- ScAlN2 (R3m): r2SCAN+rVV10 net moment 0.00 μB/formula unit
- CoCrRuO6 (P42nm): r2SCAN+U total magnetic moment 3.01 μB per formula unit
- MgAg5Au4 (P-1): r2SCAN magnetic moment 0.00 μB per formula unit
- MnRe5Cd2Ge4 (Cmmm): PBEsol (remark: not the ground state) magnetic moment 2.86 μB/formula unit
- Na3LiNb4O12 (R-3): PBEsol net magnetic moment per f.u. 0.00 μB
- L21 Ru2MnSn: r2SCAN total magnetic moment 0.00 μB per formula unit
- nickel(II) chromate (NiCrO4) (Cmcm): r2SCAN+U net magnetic moment 0.00 μB/formula unit
- Mn2IrPt (Fm-3m): PBE total magnetic moment per formula unit 0.00 μB
- antifluorite Li2Se (Fm-3m): r2SCAN+rVV10 net magnetic moment per f.u. 0.00 μB
- Ba6Y2CoTa3O18 (R-3): r2SCAN+rVV10 net moment per formula unit 0.00 μB
- AsP (Pnma): r2SCAN+D4 net magnetic moment 0.00 μB per formula unit
- palladium diantimonide (PdSb2) (Pa-3): r2SCAN magnetic moment per formula unit 0.00 μB